Computed values

Calculations on Lu3ScCS3 (Amm2) with r²SCAN yield a unit cell volume (Z = 2) of 289.3 Å³.
Calculations on W2NbS6 (P-6m2) with r2SCAN+D3(BJ) yield a volume of the conventional unit cell of 170.7 Å³ and a number of formula units Z of 1.
With r²SCAN, we obtain for Ba2ThSb4 (R-3m) a unit cell volume (hexagonal axes) of 790.6 Å³ and a number of formula units Z of 3.
Calculations on NbPtAg3Pd (Pm) with PET-MAD-S 1.6 (machine-learned potential) yield a unit cell volume (Z = 1) of 99.66 Å³.